Calculated properties

Task: estimate the AMSET without the carriers' screening of phonons (r2SCAN's bands fitted to HSE06's, with spin-orbit coupling) result for CsInSb$_{4}$ in C2 (temperature: 600, bands: hse06, carriers: electrons, doping: 19).
Answer: AMSET-calculated electron mobility μ$_{e}$ at 600 K 42 cm2/V·s, second-best-axis μ$_{n}$ at 600 K computed with AMSET 37 cm2/V·s, fraction of electron scattering due to polar phonons in the pure crystal at 600 K 88 %, polar optical phonon scattering rate of electrons in the pure crystal at 600 K 84.3 per ps, μ$_{n}$ from AMSET at 600 K and 10¹⁹ electrons/cm³ 34 cm2/V·s and σ (AMSET, n$_{e}$ = 10¹⁹ cm⁻³, T = 600 K) 55 S/cm

Q: What does AMSET without the carriers' screening of phonons (r2SCAN's bands fitted to HSE06's, with spin-orbit coupling) give for CuZn$_{2}$InSe$_{4}$ in I$\bar{4}$2m?
A: The AMSET-calculated electron mobility μ$_{e}$ at 600 K is 247 cm2/V·s, the peak n-type thermoelectric power factor S²σ at 600 K from AMSET is 5.7 μW/(cm K²), the Seebeck coefficient calculated with AMSET at 600 K and an electron concentration of 10¹⁹ cm⁻³ is -144 uV/K, the peak dimensionless figure of merit for electron carriers at 600 K with an assumed phonon thermal conductivity κ$_{ph}$ is 0.28, the second-best-axis μ$_{n}$ at 600 K computed with AMSET is 247 cm2/V·s and the polar optical phonon scattering rate of electrons in the pure crystal at 600 K is 49.9 per ps.